La-Co-Al compound LaCoAl11 (space group C2/m, monoclinic) by r²SCAN → size of the Co NMR quadrupolar coupling CQ 11.4 MHz, position of the highest-frequency peak in the cobalt NQR spectrum 2.29 MHz
Ca-In-Ga-Sn compound CaIn2GaSn (space group Cmcm, orthorhombic) by r²SCAN → size of the In NMR quadrupolar coupling CQ 118 MHz, position of the highest-frequency peak in the indium NQR spectrum 19.6 MHz, electric field gradient Vzz at Ga -4.24 ×10²¹ V/m², asymmetry parameter of the electric field gradient at Ga 0.21, size of the Ga NMR quadrupolar coupling CQ 17.5 MHz, position of the highest-frequency peak in the gallium NQR spectrum 8.82 MHz
Ba-Mg-Zn compound BaMg4Zn (space group Pmma, orthorhombic) by r²SCAN → size of the Zn NMR quadrupolar coupling CQ 6.15 MHz, position of the highest-frequency peak in the zinc NQR spectrum 1.65 MHz
Cr-Ir-Pd compound CrIrPd2 (space group P4/mmm, tetragonal) by r²SCAN → size of the Pd NMR quadrupolar coupling CQ 53.3 MHz, position of the highest-frequency peak in the palladium NQR spectrum 15.2 MHz
Ba-La-Au compound BaLaAu2 (space group P21/m, monoclinic) by r²SCAN → size of the La NMR quadrupolar coupling CQ 29.4 MHz, position of the highest-frequency peak in the lanthanum NQR spectrum 6.19 MHz
La-Mg-Co compound La2MgCo (space group P4/mmm, tetragonal) by r²SCAN → size of the Mg NMR quadrupolar coupling CQ 1.81 MHz, position of the highest-frequency peak in the magnesium NQR spectrum 0.542 MHz, electric field gradient Vzz at Co -0.46 ×10²¹ V/m², asymmetry parameter of the electric field gradient at Co 0.00, size of the Co NMR quadrupolar coupling CQ 4.63 MHz, position of the highest-frequency peak in the cobalt NQR spectrum 0.992 MHz
RhPbH2F8 (space group C2/m, monoclinic) by r2SCAN+rVV10 → size of the H NMR quadrupolar coupling CQ 0.153 MHz, position of the highest-frequency peak in the hydrogen NQR spectrum 0.116 MHz
ThPo2I2 (space group C2/m, monoclinic) by r2SCAN+rVV10 → size of the I NMR quadrupolar coupling CQ 260 MHz, position of the highest-frequency peak in the iodine NQR spectrum 69.4 MHz
zinc vanadium oxide ZnVO3 (space group Pnma, orthorhombic) by r2SCAN+U → size of the V NMR quadrupolar coupling CQ 1.95 MHz, position of the highest-frequency peak in the vanadium NQR spectrum 0.402 MHz
strontium aluminum plutonium oxide SrAlPuO6 (space group P-31c, trigonal) by r2SCAN+U → size of the Al NMR quadrupolar coupling CQ 0.614 MHz, position of the highest-frequency peak in the aluminum NQR spectrum 0.184 MHz, electric field gradient Vzz at O 4.95 ×10²¹ V/m², asymmetry parameter of the electric field gradient at O 0.45, size of the O NMR quadrupolar coupling CQ 3.07 MHz, position of the highest-frequency peak in the oxygen NQR spectrum 0.887 MHz
Ba4SbTe2I (space group P2/m, monoclinic) by r2SCAN+rVV10 → size of the I NMR quadrupolar coupling CQ 85.8 MHz, position of the highest-frequency peak in the iodine NQR spectrum 25.5 MHz
Mo2Ca2SrRa3O12 (space group P-4m2, tetragonal) by r²SCAN → size of the Ca NMR quadrupolar coupling CQ 0.283 MHz, position of the highest-frequency peak in the calcium NQR spectrum 0.057 MHz, electric field gradient Vzz at Mo 0.70 ×10²¹ V/m², asymmetry parameter of the electric field gradient at Mo 0.46, size of the Mo NMR quadrupolar coupling CQ 0.371 MHz, position of the highest-frequency peak in the molybdenum NQR spectrum 0.107 MHz
Ba-Pd-Sn-Bi compound Ba2Pd3Sn4Bi (space group P-4m2, tetragonal) by r²SCAN → size of the Bi NMR quadrupolar coupling CQ 443 MHz, position of the highest-frequency peak in the bismuth NQR spectrum 73.8 MHz
Na3Mg2SbO6 (space group C2/m) by r²SCAN → size of the Sb NMR quadrupolar coupling CQ 38.9 MHz, position of the highest-frequency peak in the antimony NQR spectrum 11.4 MHz
Ir4La2GeP3 (space group P-4m2, tetragonal) by r²SCAN → size of the Ge NMR quadrupolar coupling CQ 39.1 MHz, position of the highest-frequency peak in the germanium NQR spectrum 6.51 MHz
lithium nickel indium oxide Li3NiIn2O6 (space group C2/m, monoclinic) by r2SCAN+U → size of the In NMR quadrupolar coupling CQ 104 MHz, position of the highest-frequency peak in the indium NQR spectrum 16.0 MHz